Simulation summary

Formula; Space group; Case; Functional; Result
tetragonal WNi12Al3; P4/mmm, #123; -; r2SCAN; "W 5d orbital occupancy per atom 5.0; occupied W 5d band centre relative to EF -4.19 eV; Ni 3d orbital occupancy per atom 8.9; occupied Ni 3d band centre relative to EF -2.21 eV; Al 3p orbital occupancy per atom 2.4; occupied Al 3p band centre relative to EF -4.37 eV"
tetragonal MoMn2GaN; P4/mmm, #123; -; r2SCAN; "Ga 4p orbital occupancy per atom 2.5; occupied Ga 4p band centre relative to EF -3.58 eV; N 2p orbital occupancy per atom 4.2; occupied N 2p band centre relative to EF -6.89 eV"
tetragonal GdNi2Sn2; P4/nmm, #129; -; r2SCAN; "Gd 5d orbital occupancy per atom 2.2; occupied Gd 5d band centre relative to EF -2.45 eV; Gd 4f orbital occupancy per atom 7.1; occupied Gd 4f band centre relative to EF -5.71 eV; Ni 3d orbital occupancy per atom 8.9; occupied Ni 3d band centre relative to EF -1.85 eV"
tetragonal CaRh2Ga2; P4/nmm, #129; -; r2SCAN; "real relative permittivity (n² − k²) at 633 nm -8.9; imaginary part of the dielectric function at 633 nm 18"
Pd5Zn2In; Pbam; -; r2SCAN; "Pd 4d projected DOS at the Fermi level (states/eV per Pd atom) 0.18; Zn 3d projected DOS at the Fermi level (states/eV per Zn atom) 0.009; In 5s projected DOS at the Fermi level (states/eV per In atom) 0.046; In 5p projected DOS at the Fermi level (states/eV per In atom) 0.41"
rhombohedral AgSn4Se8; R-3m, #166; -; r2SCAN+rVV10; "T_lum (film thickness 10 nm) 54 %; width of the hyperbolic region 0.00 eV; mean imaginary dielectric constant ε₂ due to interband transitions at wavelengths of 800 to 2500 nm 3.3"
orthorhombic Ba2NiAs3; Fmmm, #69; -; r2SCAN+rVV10; "ωp 2.25 eV; square root of the mean-square Fermi velocity 2.86 ×10⁵ m/s; ρ0λ product 32.0 ×10⁻¹⁶ Ω m²; lowest free-carrier plasma energy 1.06 eV; maximum Drude plasma frequency 3.12 eV; ρλ product along the best axis 19.2 ×10⁻¹⁶ Ω m²"
tetragonal Tl2VBr5Cl; I4mm, #107; -; r2SCAN+U+rVV10; "distance to the convex hull 23 meV per atom; crystallographic density Dx 5.79 g/cm^3; formation energy with SOC -0.925 eV per atom"
hexagonal Ca3CrN3; P63/m, #176; -; r2SCAN; "spectral reflectance R(λ) at 450 nm 23 %; spectral reflectance R(λ) at 550 nm 32 %; spectral reflectance R(λ) at 633 nm 28 %; spectral reflectance R(λ) at 650 nm 27 %"
orthorhombic Ca3Mg2Al; Cmmm, #65; -; r2SCAN; "average QTAIM atomic volume of Ca 17.1 Å³; average QTAIM atomic volume of Mg 38.2 Å³; average QTAIM atomic volume of Al 47.0 Å³"
monoclinic MgAgAlSe3; Cm, #8; -2% uniaxial strain along [010]; PET-OMat-S (machine-learned potential); "strain energy Es 1.654 meV per atom; uniaxial stress σ (positive in tension) -1.020 GPa"
La2Au4InGe3; P-4m2; -; r2SCAN; "stiffness coefficient c11 137 GPa; stiffness coefficient c12 55.0 GPa; stiffness coefficient c13 86.5 GPa; stiffness coefficient c33 135 GPa; stiffness coefficient c44 38.7 GPa; stiffness coefficient c66 34.9 GPa"
tetragonal ScSi2NbO8; I-4, #82; -; PBEsol; "elastic modulus C13 139.5 GPa; elastic modulus C33 314.2 GPa; elastic modulus C44 80.04 GPa; polycrystalline Poisson's ratio ν (Hill average) 0.309; speed of sound (longitudinal, polycrystalline) 8.818 km s⁻¹; isotropic aggregate VS 4.634 km s⁻¹"
ZrTiSbP; P63mc; -; r2SCAN; "stiffness coefficient c11 190 GPa; stiffness coefficient c12 72.6 GPa; stiffness coefficient c13 89.3 GPa; stiffness coefficient c33 204 GPa; stiffness coefficient c44 113 GPa"
Fm-3m Cu(100) on Pbcn Mo2C(111); -; -; r2SCAN+rVV10; "work of separation per unit area 3.66 J m⁻²; shortest interatomic distance across the interface 2.06 Å; contact potential difference 0.529 eV"
Y6ScS8; Fm-3m; -; r2SCAN; "imaginary part of the interband dielectric function at 0.5 eV 15; imaginary part of the interband dielectric function at 0.75 eV 9.2; imaginary part of the interband dielectric function at 1 eV 5.8; imaginary part of the interband dielectric function at 1.25 eV 2.4; imaginary part of the interband dielectric function at 1.5 eV 1.1; imaginary part of the interband dielectric function at 2 eV 1.1"